PdO2 in #164, temperature: 300, bands: hse06, carriers: holes, doping: 20 by perturbation theory (r²SCAN) => ion-clamped dielectric constant passed to AMSET 10.2
La3BiS6 in #11, temperature: 900, bands: hse06, carriers: holes, doping: 19 by perturbation theory (r²SCAN) => ion-clamped dielectric constant passed to AMSET 8.2
ordered Mg0.75Hg0.25Te in #121, temperature: 900, bands: hse06, carriers: holes, doping: 19 by perturbation theory (r²SCAN) => ion-clamped dielectric constant passed to AMSET 6.1
ordered InAs0.25P0.75 in #38 by perturbation theory (r²SCAN) => ion-clamped dielectric constant passed to AMSET 10.4